Calculated properties

crystal, space group, theory, result, measured
KMn3O6, Cmcm, r2SCAN+U, mass per unit volume 3.52 g/cm3; E_hull (compound itself excluded from the hull) 3 meV/atom, -
Cs2CuAuF8, Immm, r²SCAN, mass per unit volume 5.24 g/cm3; cohesive energy (E_coh) 3.37 eV per atom, -
GdOs4GeSi, Cmmm, r²SCAN, mass per unit volume 15.12 g/cm3; E_hull (compound itself excluded from the hull) 56 meV/atom; cohesive energy (E_coh) 6.80 eV per atom; DOS(EF) 0.55 per eV per atom, -
TiAu2Al, Fm-3m, PBEsol, mass per unit volume 12.02 g/cm3; average distance from each atom to its closest neighbor 2.760 Å; a-axis lattice constant 6.375 Å; average Ti-site bond length (8 nearest neighbors) 2.760 Å, -
WMo2Br12, P-31m, r2SCAN+rVV10, mass per unit volume 5.19 g/cm3; E_hull (compound itself excluded from the hull) 0 meV/atom; cohesive energy (E_coh) 3.21 eV per atom, -
Mo4CrB14, R-3m, PBE, mass per unit volume 6.12 g/cm3; E_hull (compound itself excluded from the hull) 58 meV/atom; cohesive energy (E_coh) 6.46 eV per atom; DOS(EF) 0.34 per eV per atom, -
SrPaPd2P2, P-3m1, r²SCAN, mass per unit volume 8.01 g/cm3; cohesive energy (E_coh) 5.01 eV per atom; DOS(EF) 0.163 per eV per atom, -
MnPd3Be, Pm-3m, r²SCAN, mass per unit volume 8.68 g/cm3; E_hull (compound itself excluded from the hull) 283 meV/atom; cohesive energy (E_coh) 4.10 eV per atom; DOS(EF) 0.06 per eV per atom, -
Mg7Ni5O9(OH)3F3, P3m1, r2SCAN+U, mass per unit volume 4.15 g/cm3; E_hull (compound itself excluded from the hull) 31 meV/atom, -
RbCuSc2Te4, Cmcm, PBE, mass per unit volume 5.19 g/cm3; E_hull (compound itself excluded from the hull) 45 meV/atom; cohesive energy (E_coh) 3.76 eV per atom, -
witherite (BaCO3), Pnma, r2SCAN+rVV10, mass per unit volume 4.40 g/cm3; E_hull (compound itself excluded from the hull) -390 meV/atom; cohesive energy (E_coh) 6.19 eV per atom, density 4.2865 g/cm³ (witherite)
yttrium scandium gallium garnet (Y3Sc2Ga3O12), -, r²SCAN, mass per unit volume 5.18 g/cm3; E_hull (compound itself excluded from the hull) -23 meV/atom; cohesive energy (E_coh) 6.41 eV per atom, density 5.2 g/cm³ (garnet)